DFT results

Q: What does DFT-r2SCAN give for Mg4HfZn5 (P4/mmm)?
A: The resistivity times mean free path along worst axis is 19.1 ×10⁻¹⁶ Ω m².

Q: What does DFT-r2SCAN give for Sr2CaAlGe2 (Ibam)?
A: The nearest neighbours (Al–Ge) is 2.64 Å, the nearest neighbours (Ca–Ge) is 3.03 Å and the nearest neighbours (Sr–Ge) is 3.16 Å.

Task: estimate the DFT-r2SCAN result for C15 TiBe2.
Answer: colour CIELAB (L*) 79, colour CIELAB (a*) 0.00, colour CIELAB (b*) 5 and colour CIELAB (C*) 5

Q: What does DFT-r2SCAN give for ZrAl5 (Cmmm) (remark: elastically unstable)?
A: The density is 3.71 g/cm³.

Q: What does r2SCAN+rVV10 give for SnH6C2OSF2 (P-1)?
A: The field gradient Vzz (Sn) is -26.7 ×10²¹ V/m², the field gradient's asymmetry (Sn) is 0.07, the field gradient Vzz (O) is 16.9 ×10²¹ V/m², the field gradient's asymmetry (O) is 0.19, the quadrupole coupling size (O) is 10.5 MHz and the highest NQR line (O) is 3.11 MHz.

Q: What does DFT-r2SCAN give for Mg3Y2La (P4/mmm) (lattice parameters set to Mg3Y2Sc values)?
A: The density of states within about 0.2 eV of the Fermi level is 1.077 states/eV per atom.

Task: estimate the DFT-r2SCAN result for ZnBeGe2N4 (I-4).
Answer: electron mass (in the ab plane) 0.27 m_e and electron mass (along c) 0.28 m_e

Q: What does MVS give for Pt5Si (P-62m)?
A: The density of states within about 0.2 eV of the Fermi level is 0.736 states/eV per atom.

Task: estimate the r2SCAN+rVV10 result for C13H12FNO4 (P-1).
Answer: energy above hull 234 meV/atom, cohesive energy 5.05 eV/atom and density 1.54 g/cm³

Q: What does r2SCAN+rVV10 shifted to the HSE06 gap give for BaAlSbSe4 (P2_1/m)?
A: The calculated onset above band gap is 0.18 eV, the onset of direct absorption at 10 per μm is 2.83 eV, the direct absorption at 589 nm is 0.00 per μm and the efficiency of an ideal solar cell 0.5 μm thick by direct absorption is 10.4 %.

Q: What does r2SCAN+U shifted to the HSE06 gap give for La2AlVO6 (P2_1/c)?
A: The refractive index at 589 nm (nearly perpendicular to the ab plane) is 2.07, the refractive index at 589 nm (along b) is 2.13 and the refractive index at 589 nm (at 7° from a) is 2.17.

Q: What does r2SCAN + SOC give for BaHI3O9 (P2_1/c)?
A: The valence spin splitting is 0.00 meV, the valence spin splitting coefficient α is 0.00 eV Å, the conduction spin splitting is 0.00 meV and the conduction spin splitting coefficient α is 0.00 eV Å.

Q: What does PBEsol + SOC give for TiW (Amm2)?
A: The electron phonon coupling lambda is 0.60, the three lowest branches share of lambda is 16 %, the superconducting temperature is 3.3 K, the superconducting temperature anisotropic is 3.5 K, the superconducting temperature by McMillan's formula is 3.7 K and the superconducting temperature by Allen and Dynes formula is 3.8 K.

Q: What does r2SCAN+rVV10 give for hexagonal Pt2B(0001) covered by fcc Co(111)?
A: The work of separation is 4.23 J/m², the shortest distance across is 2.46 Å and the contact potential is -0.343 eV.

Task: estimate the r2SCAN shifted to the HSE06 gap result for Li4Y3NpSe8 (R-3m).
Answer: calculated onset above band gap 0.06 eV, onset of direct absorption at 10 per μm 3.90 eV, direct absorption at 589 nm 2.7 per μm and efficiency of an ideal solar cell 0.5 μm thick by direct absorption 24.2 %

Task: estimate the r2SCAN+rVV10 result for Sn3Sb4 (R-3m).
Answer: density 6.85 g/cm³, energy above competing phases 19 meV/atom, cohesive energy 3.08 eV/atom and states at Fermi level 0.33 per eV per atom